Simulation summary

At the r2SCAN level, a (001)-oriented surface of Sc2ZrN3 (No. 71) (terminated by a half layer of ZrN over ScN) shows a vacuum work function of 2.04 eV.

At the r²SCAN+rVV10 level, Sr2Sb (No. 139) shows a bulk elastic modulus of 31 GPa.

According to r2SCAN, KLiN2H4S2O6 (No. 4) has an E_hull of 74 meV atom⁻¹, a cohesive energy of 4.01 eV/atom and a ρ of 2.12 g/cm3.

According to r2SCAN, YAuSnS3 (No. 62) has a valence-band separation E_v1 − E_v2 of 0.16 eV.

According to r2SCAN, Hf4WZn3 (No. 123) has a 400–700 nm absorption cross section per volume of a sphere in water in the small-particle limit of 12 μm²/μm³ and a 700–1350 nm absorption cross section per volume of a sphere in water in the small-particle limit of 5.4 μm²/μm³.

At the r²SCAN, corrected for spin-orbit coupling level, Re4Si7 (Cm) shows a ΔE_f of -0.39 eV/atom.

According to r2SCAN, MgAg7In2Sn2 (I4/mmm) has an average QTAIM charge of Mg of 1.58 e, an average QTAIM charge of Ag of -0.31 e, an average QTAIM charge of In of 0.22 e and an average QTAIM charge of Sn of 0.08 e.

According to r²SCAN with HSE06 band edges, a Sb-on-Ga antisite in ordered GaSb0.5P0.5 (No. 122) (remark: further charges may be stable) has a no. of unpaired e⁻ (charge +2) of 0.00, a no. of unpaired e⁻ (charge +1) of 1, a no. of unpaired e⁻ (charge 0) of 0.00 and a no. of unpaired e⁻ (charge -2) of 0.00.

According to r2SCAN, Ti2V4CoGa3 (No. 166) has a ΔE_f of -0.28 eV/atom.

At the r2SCAN level, Ba6NiAu2 (No. 58) shows a N_5d(E_F) of Ba in states/(eV·Ba atom) of 0.60, a N_3d(E_F) of Ni in states/(eV·Ni atom) of 0.11 and a N_5d(E_F) of Au in states/(eV·Au atom) of 0.015.

According to r2SCAN, RaPdF4 (Cmc21) has a Pd 4d electron count per atom (filled states) of 8.3, a VBM-referenced center of mass of the occupied Pd 4d partial DOS of -1.77 eV, a F 2p electron count per atom (filled states) of 5.7 and a VBM-referenced center of mass of the occupied F 2p partial DOS of -3.68 eV.

According to r2SCAN, ScMo2O6N (No. 205) has a net magnetic moment μ of 0.00 Bohr magnetons per atom.

At the r2SCAN level, a (112)-oriented surface of Mo3Mn3B8 (No. 25) shows a surface energy γ of 2.03 J/m2.

According to r²SCAN+rVV10, a P6_3/mmc Tm(0001)/Fm-3m Al(111) stack has a work of separation of 2.73 J/m2, a shortest film–substrate distance of 2.84 angstrom and a work function difference (Tm minus Al) of -0.680 eV.

According to r2SCAN, Ca3YS4 (No. 47) has an ω_p of 3.33 eV, an rms Fermi velocity ⟨v_F²⟩^(1/2) of 6.28 ×10⁵ m/s, a ρλ of 28.6 ×10⁻¹⁶ Ω m², a lowest Drude plasma frequency of 2.95 eV, a maximum Drude plasma frequency of 3.58 eV and a ρλ product along the best axis of 25.5 ×10⁻¹⁶ Ω m².

At the r2SCAN level, VMnGa5 (No. 65) shows a V 3d electron count per atom (filled states) of 4.1, a band center ε_3d − E_F of occupied V states of -1.73 eV, a Mn 3d electron count per atom (filled states) of 5.8, a band center ε_3d − E_F of occupied Mn states of -2.47 eV, a Ga 4s electron count per atom (filled states) of 1.0 and a band center ε_4s − E_F of occupied Ga states of -6.94 eV.